{"formula": "Zr3Ir", "sg": "I-42m", "xc": "r²SCAN", "density of states at the Fermi level [per eV per atom]": 1.00}
{"formula": "CeFe4Al8", "sg": "I4/mmm", "xc": "r²SCAN", "density of states at the Fermi level [per eV per atom]": 0.53}
{"formula": "MgAu6Ge2", "sg": "C2/m", "xc": "r²SCAN", "density of states at the Fermi level [per eV per atom]": 0.27}
{"formula": "Au7GaSn2Sb2", "sg": "I4/mmm", "xc": "r²SCAN", "density of states at the Fermi level [per eV per atom]": 0.40}
{"formula": "Hf2Ir", "sg": "Fd-3m", "xc": "r²SCAN", "density of states at the Fermi level [per eV per atom]": 0.87}
{"formula": "La4Ni2Ag3", "sg": "P2/m", "xc": "r²SCAN", "density of states at the Fermi level [per eV per atom]": 0.79}
{"formula": "Tl2Mn3Te6", "sg": "C2/m", "xc": "r²SCAN+rVV10", "density of states at the Fermi level [per eV per atom]": 0.39}
{"formula": "W4Cr5", "sg": "I4/mmm", "xc": "r²SCAN", "density of states at the Fermi level [per eV per atom]": 0.27}
{"formula": "Gd3Cu4Sn4", "sg": "Immm", "xc": "r²SCAN", "density of states at the Fermi level [per eV per atom]": 0.21}
{"formula": "Sr8PtAu2N", "sg": "P2/m", "xc": "r²SCAN", "density of states at the Fermi level [per eV per atom]": 0.49}
{"formula": "Y2ZrAl", "sg": "Imm2", "xc": "r²SCAN", "density of states at the Fermi level [per eV per atom]": 0.70}
{"formula": "Ag4SbS5", "sg": "I4/m", "xc": "r²SCAN", "density of states at the Fermi level [per eV per atom]": 0.46}
{"formula": "L21 CeCu2In", "xc": "r²SCAN", "density of states at the Fermi level [per eV per atom]": 0.82}
{"formula": "PdPt9Sb2", "sg": "P4/mmm", "xc": "r²SCAN", "density of states at the Fermi level [per eV per atom]": 0.69}
{"formula": "BaIn3Ga", "sg": "I4mm", "xc": "r²SCAN", "density of states at the Fermi level [per eV per atom]": 0.19}
{"formula": "BaMg2Zn2Sn2", "sg": "R-3m", "xc": "r²SCAN", "density of states at the Fermi level [per eV per atom]": 0.21}
{"formula": "Tc3Ir", "sg": "P6_3/mmc", "xc": "r²SCAN", "density of states at the Fermi level [per eV per atom]": 0.94}
{"formula": "IrCu2", "sg": "C2/m", "xc": "r²SCAN", "density of states at the Fermi level [per eV per atom]": 0.52}
{"formula": "Nb6Mo5Ir", "sg": "Immm", "xc": "r²SCAN", "density of states at the Fermi level [per eV per atom]": 0.53}
{"formula": "CaLaIr4Ga4", "sg": "P4/mmm", "xc": "r²SCAN", "density of states at the Fermi level [per eV per atom]": 0.53}
{"formula": "MgTi2Ir5B2", "sg": "P4/mbm", "xc": "r²SCAN", "density of states at the Fermi level [per eV per atom]": 0.17}
{"formula": "YCo4Sn4Ge2", "sg": "I-42m", "xc": "r²SCAN", "density of states at the Fermi level [per eV per atom]": 0.41}
{"formula": "SrAg4As2", "sg": "R-3m", "xc": "r²SCAN", "density of states at the Fermi level [per eV per atom]": 0.080}
{"formula": "MnCu3Zn4", "sg": "Pmma", "xc": "r²SCAN", "density of states at the Fermi level [per eV per atom]": 0.29}